Simulation summary

Pa2BrCl8 in C2/m by r2SCAN+rVV10 → calculated smallest valence-to-conduction band separation at the same k-point 0.42 eV, calculated energy gap including spin-orbit interaction 0.33 eV
Eu3PbN in Pm-3m by r2SCAN+rVV10 → formation enthalpy -1.03 eV/atom